RhSn (Pm-3m) was studied in HSEsol (remark: doubtful: it includes the strain energy of another functional's geometry), where its energy relative to the P213 structure equals 165.6 meV/atom.